At the r2SCAN+U level, CeAsO3 [P21/c, No. 14] shows an electron effective mass of 50.00 m₀.